Calculated properties

1. AgSe2 [Pnnm]: PBEsol net magnetic moment per f.u. 0.00 μB
2. LiSc<sub>4</sub>GeTe<sub>4</sub> [I4/m]: r2SCAN+rVV10 net magnetic moment per f.u. 0.00 μB
3. Zr<sub>3</sub>Ti<sub>2</sub>CuBi<sub>3</sub> [P6<sub>3</sub>/mcm]: r2SCAN+rVV10 (remark: the magnetic order is undecided) net magnetic moment per f.u. 0.00 μB
4. otavite (cadmium(II) carbonate) [R-3c]: r²SCAN net magnetic moment per f.u. 0.00 μB
5. niobium oxide tribromide (NbOBr<sub>3</sub>) [P-42<sub>1</sub>m]: r2SCAN+rVV10 net magnetic moment per f.u. 0.00 μB
6. Cs<sub>2</sub>CaCl<sub>4</sub> [I4/mmm]: r2SCAN+rVV10 net magnetic moment per f.u. 0.00 μB
7. KHoBeF6 [P21/m]: r2SCAN+rVV10 (remark: 4f moments left out) net magnetic moment per f.u. 0.00 μB
8. HfReBeB [Amm2]: r²SCAN net magnetic moment per f.u. 0.00 μB
9. L12 Fe<sub>3</sub>Pt: RPBE net magnetic moment per f.u. 8.71 μB
10. MnBeLi$_{3}$N$_{4}$ [P$\bar{4}$2m, No. 111]: PBE net magnetic moment per f.u. 0.00 μB
11. Na2Li2MnO4 [C2/m]: r2SCAN+U net magnetic moment per f.u. 3.00 μB
12. As<sub>2</sub>SeS<sub>2</sub> [P2<sub>1</sub>/c]: r2SCAN+rVV10 net magnetic moment per f.u. 0.00 μB
13. YPt<sub>2</sub>In [P6<sub>3</sub>/mmc]: r²SCAN net magnetic moment per f.u. 0.00 μB
14. Rh$_{2}$USi$_{2}$ [P4/nmm, No. 129]: LDA (remark: other calculations of this phase find no net moment) net magnetic moment per f.u. 0.92 μB
15. Cr<sub>2</sub>Si<sub>5</sub>O<sub>12</sub> [Cmmm]: r2SCAN+U net magnetic moment per f.u. 0.00 μB
16. Sr<sub>4</sub>CoAg<sub>3</sub> [R-3m]: PBEsol (remark: not the ground state) net magnetic moment per f.u. 0.37 μB